Calculated properties

hexagonal CaGe<sub>2</sub> (space group P6<sub>3</sub>mc, hexagonal), holes
functional: r2SCAN+SOC
remark: The undoped crystal's own electrons and holes change the coefficient by 10 μV/K or more up to 10²⁰ per cm³ at 300 K, up to 10²⁰ at 600 K and up to 10²⁰ at 900 K, and the second set's often at heavier doping and lower temperature too. Those values, of which some even have their sign reversed, hang on the overlap, and on giving electrons and holes the same relaxation time. r2SCAN can close a real gap. HSE06 gives these bands no gap
S (600 K, doping 1e+18 cm⁻³): -67 uV/K
S (600 K, doping 1e+19 cm⁻³): -66 uV/K
S (600 K, doping 1e+20 cm⁻³): -56 uV/K

I-Cu<sub>2</sub>WS<sub>4</sub>, holes
functional: HSE06+SOC
max. power factor/τ (T = 300 K): 14 ×10¹⁰ W/(m K² s)
max. power factor/τ (T = 600 K): 36 ×10¹⁰ W/(m K² s)
max. power factor/τ (T = 900 K): 53 ×10¹⁰ W/(m K² s)

φ-AgIn2 (space group I4/mcm)
functional: r²SCAN
superconducting energy gap: 0.45 meV
relative spread of the superconducting gap: 35 %
London length λ<sub>L</sub>: 32 nm
coherence length in the superconducting state: 330 nm
renormalized Sommerfeld coefficient γ<sub>0</sub>(1 + λ<sub>ep</sub>): 4.7 mJ/(K² mol of formula units)
N_↑(E<sub>F</sub>) + N_↓(E<sub>F</sub>): 0.37 per eV per atom

Fm-3m Ag(110) on R-3m KNdS2(10-14)
functional: r2SCAN+rVV10
shortest nearest-neighbor distance across the interface: 2.56 Å
interface dipole potential step ΔV: 1.31 eV